crystal; symmetry; system; theory; remark; result
Sr2(Se2O5)(SeO3); P-1; -; HSE; -; calculated Eg 4.94 eV
NaYFe2C4; Amm2; double counting: fixed, bands: r2scan, kelvin: 600; r2SCAN+DMFT at 600 K with a fixed double counting; -; magnetic-ion share of the DMFT DOS at the gap edge where that share is smaller (0 if gapless or if a wide band sets the gap) 0.00 %
Cs2RbTiF6; P-1; -; r2SCAN+U; -; volume 20.1 Å³ per atom
Pb2CrCl6; P21/c; -; r2SCAN+U+rVV10; -; size of the spin moment per chromium atom with spin-orbit interaction included 3.45 μB
Mg4Pd5Bi4; R3m; -; r²SCAN; -; ρλ along the worst axis 28.6 ×10⁻¹⁶ Ω m²
TlFe2AuBr8; P-1; -; HSE; -; "calculated lowest direct bandgap 2.54 eV; calculated E_gap with SO coupling 2.46 eV"
Y3Ni2; Cmmm; -; r²SCAN; -; "Ni–Ni nearest-neighbor distance 2.57 Å; first-neighbor distance r(Y–Ni) 2.82 Å"
Co4Pd5PtNi2; P1; P1 order with 40% unlike pairs; HISS; doubtful: the cells may be in different spin or electronic states, so their differences needn't come from the stated change; "electronic DOS in a window of about ±0.4 eV centered on the Fermi energy 0.274 states/eV per atom; spin polarization ratio near the Fermi energy -21.04 %; largest local spin magnetic moment μ_spin 2.438 μB"
RbTlCeF6; P42nm; -; r²SCAN; -; mh (∥ ab) 11 m₀
Ca3Al; Pnma; -; r²SCAN; -; "slope of ln(magnetic moment) vs. ln(volume) -0.04; inverse volume compressibility 23.4 GPa"
Rb3Pm2AcTe6; C2/m; -; r2SCAN+rVV10; -; average electron effective mass 0.51 m₀
Mn3Cr2Te8; P-3m1; (0001) surface, ending in half a plane of Cr over 3 Te; r2SCAN+rVV10; -; surface energy 0.46 J/m2
Rb2CdCl4; I4/mmm; Cd on Rb's site; r2SCAN+rVV10 with HSE06 band edges; -; "transition level (-1/+1) above Ev 3.45 eV; transition level (-1/+1) below Ec 1.13 eV"
Rh4CuZn5; P4/mmm; -; r²SCAN; metallic, and in good metals electrons carry most of the heat; "ratio of bulk to shear moduli (K/G) 2.37; compressional wave velocity 5.26 km s⁻¹; shear-wave speed cs 2.73 km s⁻¹; average sound velocity 3.06 km s⁻¹; ΘD 386 K; minimal lattice thermal conductivity (k_min) 1.1 W/(m·K)"
CsCrP2SeS6; C2; -; r2SCAN+rVV10; -; "m*_DOS (electrons) 7.5 m₀; effective density of states for electrons at T = 300 K 5.1e+20 cm^-3; gap to the next-higher conduction band in the same spin channel 0.00 eV; effective hole mass 3.5 m₀; hole density-of-states effective mass 3.6 m₀; valence band effective density of states Nv at 300 K 1.7e+20 cm^-3"
K2AcPuO6; P21/c; -; r2SCAN+U; -; "avg. Bader charge (K) 0.86 e; avg. Bader charge (Ac) 2.31 e; avg. Bader charge (Pu) 2.77 e; avg. Bader charge (O) -1.13 e"